Computed values

HSE06@PBE gives a two-dimensional structure of Bi$_{3}$Sb$_{3}$Se$_{4}$Te$_{5}$ (remark: doubtful) an IP of 5.33 eV.

DFT-PBEsol gives Pb$_{3}$Se$_{2}$Te (space group P$\bar{3}$m1, #164) an elastic stiffness c33 of 71.69 GPa, an elastic stiffness c44 of 46.92 GPa, a Poisson's ratio (Voigt–Reuss–Hill average) of 0.259, an isotropic aggregate V$_{P}$ of 3.264 km s⁻¹, a transverse elastic wave velocity in the polycrystal of 1.862 km s⁻¹ and a Debye temperature Θ$_{D}$ from the average sound velocity of 198.3 K.

DFT-PBEsol predicts that Ga$_{3}$P$_{2}$Si$_{5}$ (space group I$\bar{4}$m2, #119) has a direction-averaged CLTE (PBEsol, full QHA, T = 300 K) of 3.4 10⁻⁶/K and a PBEsol thermal expansion mode cancellation ratio −α$_{neg}$/α$_{pos}$ at 300 K of 39 %.

r2SCAN+rVV10 gives Rb$_{2}$Te$_{5}$ (space group C2/m, #12) a wavenumber of the lowest optical phonon at the Γ point of 47 cm-1 and a highest optical phonon frequency for q → 0 including the nonanalytic term of 169 cm-1.

r2SCAN+rVV10 gives BiSr$_{2}$ (space group I4/mmm, #139) a magnetic moment of 0.00 μ_B/atom.

HSE06@PBE predicts that Mg2ZnO3 (space group I4/mmm) (+0.75% biaxial strain in the (001) plane) has a calculated band-gap energy of 4.30 eV.

PBEsol+DMFT at 600 K with a fixed double counting predicts that Bi$_{12}$Fe$_{4}$K (space group Im$\bar{3}$, #204) (double counting: fixed, kelvin: 600) has a percentage of magnetic-ion-derived states at the poorer edge of the DMFT gap E$_{g}$, reported as 0 if E$_{g}$ is zero or set by a wide band of 0.0 %.

DFT-HSE06 predicts that Rb2LiYF6 (space group Fm-3m) has an ε$_{∞}$ of 2.09, a wavenumber of the lowest optical phonon at the Γ point of 66 cm-1 and a highest optical phonon frequency for q → 0 including the nonanalytic term of 481 cm-1.

DFT-r2SCAN predicts that Pt2SnSb (space group Pmmn) has a magnetic moment of 0.00 μ_B/atom.

DFT-r2SCAN gives rock-salt SnSb (space group Fm-3m) a charge-current spin polarization P$_{j}$ (majority spin positive) of 0.0 %.

DFT-r2SCAN gives Ca$_{3}$Ga$_{2}$N$_{4}$ (space group C2/c, #15) a cell volume per atom of 13.6 A^3/atom.

DFT-PBEsol gives cubic rhenium(VI) oxide (pressure: 10 GPa) a lowest zone-center optical phonon frequency (negative if imaginary) of 367.8 cm-1.